First-principles data

| formula | space group | functional | bulk interlayer spacing [Å] | shortest distance between atoms in adjacent layers [Å] |
|---|---|---|---|---|
| C14H10Au2CuN6 | P2_1/c | r²SCAN+rVV10 | 3.59 | 2.83 |